Q: What does r²SCAN give for Ir1 Nb2 Ti2 [I4/mmm, tetragonal]?
A: The unit cell volume is 162.9 Å³ and the number of formula units Z is 2.